Al$_2$RhRu$_2$Mo [P4mm] by PBEsol => lowest zone-center optical phonon frequency (negative if imaginary) 124.8 cm⁻¹